Simulation summary

scheelite-type LuAsO4 was studied in DFT-HSE06, where its volume of the unit cell (24 atoms) equals 272.0 Å³ and its volume per atom equals 11.33 Å³.
InGa2PAs2 (P3m1) was studied in DFT-r2SCAN, where its cell volume (Z = 2) equals 284.8 Å³.
Within vdW-DF-cx, zircon-type ZrSiO4 is found to have a unit cell volume (24 atoms) of 263.3 Å³ and a volume per atom of 10.97 Å³.
Within optB86b-vdW, PbO2 (P-3m1) is found to have a conventional cell volume of 44.49 Å³ and a number of atoms in the cell of 3.
VTcCl6 (P-31m) was studied in r2SCAN+U, where its conventional cell volume equals 208.2 Å³ and its number of formula units Z equals 1.
TiRbF5 (P4/m) was studied in DFT-r2SCAN, where its unit cell volume equals 123.1 Å³ and its number of formula units Z equals 1.
ZnPtSeTe (P4/mmm) was studied in PET-MAD-S 1.6 (machine-learned potential), where its unit cell volume equals 81.94 Å³ and its number of atoms in the cell equals 4.
YCoC (Cmcm) was studied in DFT-r2SCAN, where its conventional cell volume (12 atoms) equals 188.6 Å³.
Within DFT-r2SCAN, Ga3BP4 (Pmm2) is found to have a volume of the conventional unit cell of 142.9 Å³ and a number of atoms in the cell of 8.
Within DFT-HSE06, Ga3MgBa (F222) is found to have a cell volume V of 477.9 Å³ and a number of atoms in the cell of 20.
ZnRuSc2 (Fm-3m) was studied in DFT-r2SCAN, where its conventional cell volume equals 275.2 Å³ and its number of atoms in the cell equals 16.
Within DFT-HSE06, Cs2Tl8Al10HfGe9O40 (P1) is found to have a unit cell volume of 1347 Å³ and a number of atoms in the cell of 70.
Within DFT-r2SCAN, Zr8C3O2 (R-3m) is found to have a cell volume V (hexagonal axes) of 601.0 Å³ and a number of atoms in the cell of 39.
In2CuAg2 (I4/mmm) was studied in vdW-DF3-opt1, where its unit cell volume equals 185.8 Å³ and its number of formula units Z equals 2.
Within PET-MAD-S 1.6 (machine-learned potential), Ag6Sc3Na3As4P2 (P321) is found to have a conventional cell volume of 347.5 Å³ and a number of atoms in the cell of 18.
Within PET-OMat-S (machine-learned potential), CuAg2NiO4 (P2/m) is found to have a unit cell volume (Z = 1) of 96.69 Å³.